We ran HSEsol on cubic ordered AgI0.75Cl0.25 [Pm-3m] (remark: doubtful: it includes the strain energy of another functional's geometry) and found that its alloy formation enthalpy from the Fm-3m parent compounds AgCl and AgI is 18.90 meV/atom.